crystal & space group & system & functional & volume [A^3/atom] \\
\hline
PtCa$_{2}$H$_{4}$ & I4/mmm & - & r2SCAN meta-GGA & 12 \\
Ir$_{2}$Si & P$\bar{6}$2m & - & DFT-LDA & 14 \\
Ti2TaS5Se & P3m1 & - & r²SCAN+D3(BJ) & 20 \\
TaAuTl$_{2}$S$_{4}$ & Fddd & - & r²SCAN+rVV10 & 26 \\
In$_{5}$PAsSb$_{3}$ & Imm2 & under 1 GPa & HISS+SOC & 30 \\
AlGaBSb$_{3}$ & Cm & P1 atomic arrangement with 57% mixed pairs & r2SCAN meta-GGA & 25 \\
AlGa$_{4}$N$_{4}$As & I$\bar{4}$m2 & under 20 GPa & HSE06 hybrid DFT & 12 \\
Ag$_{2}$NbO$_{6}$P & C2/m & - & r2SCAN meta-GGA & 13 \\